First-principles data

With DFT-r2SCAN, we obtain for RbLiZnO2 (I-4m2) a cell volume (Z = 2) of 139.9 Å³ and a volume per atom of 13.99 Å³.